Calculated properties

Ga1 Si2 V5 [I4/mcm, #140] by r2SCAN → formation energy -0.48 eV/atom
Au4 Fe1 [I4/m, #87], (231)-oriented surface by r2SCAN → surface energy 1.09 J/m2
Au4 Ga3 Sn1 Sr2 [P4̄m2, #115] by r2SCAN → colour CIELAB (L*) 86, colour CIELAB (a*) -2, colour CIELAB (b*) 5, colour CIELAB (C*) 5
C5H9NS2 [P-1] by r2SCAN+rVV10 → elastic constant (C11) 17.0 GPa, elastic constant (C12) 8.6 GPa, elastic constant (C13) 7.8 GPa, elastic constant (C22) 22.6 GPa, elastic constant (C23) 6.1 GPa, elastic constant (C33) 19.8 GPa
Eu1 Ge1 Na1 O4 [Pnma, #62], for T = 600 K by r2SCAN → lattice thermal conductivity (a) 1.7 W/(m K), lattice thermal conductivity (b) 2.2 W/(m K), lattice thermal conductivity (c) 1.9 W/(m K)
Bi2Sn3As6 [R3m] by PBEsol → lowest optical phonon at the zone centre (negative if imaginary) 28.69 cm⁻¹
C-type Sc₂O₃, nearest-neighbor N(O)–V(Sc) pair by PBE0 → binding energy (positive if they attract) (N_O(+4) + v_Sc(0) → N_O–v_Sc(+4)) 5.01 eV, binding energy (positive if they attract) (N_O(+2) + v_Sc(0) → N_O–v_Sc(+2)) 5.40 eV, binding energy (positive if they attract) (N_O(+1) + v_Sc(0) → N_O–v_Sc(+1)) 4.98 eV, binding energy (positive if they attract) (N_O(0) + v_Sc(0) → N_O–v_Sc(0)) 4.38 eV, binding energy (positive if they attract) (N_O(0) + v_Sc(-3) → N_O–v_Sc(-3)) 0.17 eV, binding energy (positive if they attract) (N_O(-1) + v_Sc(-3) → N_O–v_Sc(-4)) -1.44 eV
SrSiO2(OH)2 [Cc], face: (0 1 0), atoms: as cut by a search for surface states (r2SCAN) → theoretical part of the gap that surface states fill 1.28 eV, theoretical reach of filled surface states into the gap 0.18 eV, theoretical reach of empty surface states into the gap 1.10 eV
V4Fe3Ru [P4/mmm] by r2SCAN + SOC → magnetic anisotropy energy -0.0047 meV per magnetic atom, spin magnetisation 0.38 T
V3C [Pnma] by r2SCAN+rVV10 → density of states within about 0.4 eV of the Fermi level 0.750 states/eV per atom
Co4 Mn1 Se8 [F4̄3m, #216] by r2SCAN → highest phonon frequency 280 cm-1, mean phonon frequency 179 cm-1, Debye temperature of the mean phonon frequency 343 K, widest phonon gap 8 cm-1, zero point energy 33.3 meV/atom, isochoric specific heat at 298 K 0.328 J/(g K)
Au1 Sr1 Ta3 [I4mm, #107] by r2SCAN → theoretical band gap 0.00 eV